HSE06 hybrid DFT gives ordered Rb2Sn0.5Ge1.5SbBi (Cm) a unit cell volume (24 atoms) of 875.0 Å³.
SevenNet-0 (machine-learned potential) predicts that YAl3 (Fm-3m) has a volume of the conventional unit cell (Z = 4) of 305.8 Å³.
DFT (PBE) predicts that Fe2CoNiAl4 (P4/mmm) has a unit cell volume (8 atoms) of 94.04 Å³.
r2SCAN meta-GGA gives tetragonal rutile SnO2 a cell volume V (Z = 2) of 72.60 Å³.
DFT (PBEsol) predicts that La3Ga (P4/mmm) has a conventional cell volume (Z = 1) of 119.6 Å³ and a volume per atom of 29.89 Å³.
DFT-LDA predicts that RbK2Cu3AsP (R3m) has a cell volume V (hexagonal axes) of 534.3 Å³ and a number of formula units Z of 3.
r2SCAN+D3(BJ)-ATM predicts that MgO (P3m1) has a cell volume (12 atoms) of 141.0 Å³ and a volume per atom of 11.75 Å³.
SevenNet-0 (machine-learned potential) gives HfZrFeNi (Amm2) a volume of the unit cell of 130.6 Å³ and a number of formula units Z of 2.
DFT (PBE) predicts that Ga3Al2NSb4 (Imm2) has a volume of the conventional unit cell of 506.9 Å³ and a number of atoms in the cell of 20.
MACE-MPA-0 (machine-learned potential) gives Ga4CO4 (Cmc21) a volume of the conventional unit cell of 506.0 Å³ and a number of atoms in the cell of 36.
rVV10 predicts that VN2F4 (P-1) (remark: doubtful) has a unit cell volume of 107.1 Å³ and a number of formula units Z of 1.
DFT (PBEsol) predicts that Fe2Pd8Co (C2/m) has a cell volume of 304.0 Å³ and a number of formula units Z of 2.
PBE+D3(BJ) gives ordered Al0.5Ga0.5As (P3m1) a unit cell volume (4 atoms) of 91.35 Å³ and a volume per atom of 22.84 Å³.
DFT (PBEsol) predicts that MgCu3In2 (P-3m1) has a unit cell volume (6 atoms) of 95.22 Å³.
r2SCAN meta-GGA predicts that La2AsTe (R-3m) has a cell volume (hexagonal axes) of 383.4 Å³, a number of atoms in the cell of 12 and a volume per atom of 31.95 Å³.
r2SCAN meta-GGA gives Zn2Ga4Se5S3 (Cm) a volume of the unit cell of 639.0 Å³ and a number of formula units Z of 2.
DFT-LDA gives β-K3AlF6 (I4/m) a volume of the conventional unit cell of 1404 Å³ and a number of atoms in the cell of 100.
HSE06 hybrid DFT predicts that Au2AgSb2Sn (P-4m2) has a volume of the unit cell (Z = 1) of 146.0 Å³.
r2SCAN meta-GGA gives MgRu6Si5 (Immm) a volume of the conventional unit cell (24 atoms) of 301.2 Å³.
HSE06 hybrid DFT predicts that BaZnO2 (P3121) has a cell volume V (Z = 3) of 201.9 Å³.
r2SCAN+SOC gives BaPdSi3 (I4mm) a unit cell volume (Z = 2) of 199.5 Å³.
r2SCAN+D3(BJ) gives BeCdSn2SbAs3 (Cm) a cell volume V (Z = 2) of 417.0 Å³.
DFT (PBE) predicts that tetragonal HfO2 has a volume of the conventional unit cell of 68.12 Å³ and a number of atoms in the cell of 6.
r2SCAN meta-GGA gives La3AlTe6 (Cmc21) a cell volume (Z = 4) of 1461 Å³.